Simulation summary

DFT-r2SCAN run on Mn2Fe [Cm] finished: resistivity times mean free path along worst axis = 59.8 ×10⁻¹⁶ Ω m²
DFT-r2SCAN run on Ir2AuBe3 [P4/mmm, No. 123] finished: resistivity times mean free path along worst axis = 20.6 ×10⁻¹⁶ Ω m²
DFT-r2SCAN run on CaPdSi2 [Cmcm, No. 63] finished: resistivity times mean free path along worst axis = 24.3 ×10⁻¹⁶ Ω m²
r²SCAN+U run on KMn8O16 [P-1] finished: resistivity times mean free path along worst axis = 613 ×10⁻¹⁶ Ω m², spin polarisation of current = 100 %